DFT results

pyrite-type CdSe2 [Pa-3] | r2SCAN's bands fitted to HSE06's (with spin-orbit coupling) | E_g used (HSE06+SOC) 1.47 eV
MgZnS2 [I-42d, No. 122], temperature: 600, bands: hse06, carriers: holes, doping: 19 | r2SCAN's bands fitted to HSE06's (with spin-orbit coupling) | E_g used (HSE06+SOC) 3.96 eV